First-principles data

formula  symmetry  case  functional  result
Co4AsSb3  Pmm2  -  r2SCAN meta-GGA  mean density of states in a window of roughly ±0.4 eV centred on E_F 0.634 states/eV per atom
Mn2PdAu9  P4/mmm  -  r2SCAN meta-GGA  EFG V_zz (Mn) -0.34 ×10²¹ V/m²; EFG asymmetry parameter η at the Mn site 0.00; magnitude of e²qQ/h at the Mn site 2.68 MHz; highest NQR transition frequency for Mn 0.804 MHz
Sc5IrGa4  P4/mmm  193Ir Mössbauer spectrum  r2SCAN meta-GGA  δ_IS (Ir, rel. to Ir metal) 1.31 mm/s
Mn2Sc2O7  Fd-3m  Sc migration by the interstitial mechanism, charge: 3, path: the easiest  r2SCAN+U on a learned potential's paths  diffusion barrier 1.50 eV
Tb2NiAs2  P6_3/mmc  -  r2SCAN meta-GGA  bulk modulus B_0 103 GPa
CaRh4Si3  P4/mmm  -  r2SCAN meta-GGA  number of 4d electrons per rhodium atom in filled states 8.4; Rh 4d-band center vs. E_F (occupied states) -2.86 eV; number of 3p electrons per silicon atom in filled states 2.8; Si 3p-band center vs. E_F (occupied states) -3.86 eV
Ba3Ga2Si4  C2/m  -  r2SCAN meta-GGA  shear modulus μ 41.6 GPa; Young's modulus 99.4 GPa; lateral contraction ratio ν 0.20; mass density 4.69 g/cm^3; bulk modulus 54.1 GPa; A_U 0.09
Ba2AuGe  P2_1/m  -  r2SCAN meta-GGA  number of 4p electrons per germanium atom in filled states 4.0; Ge 4p-band center vs. E_F (occupied states) -1.55 eV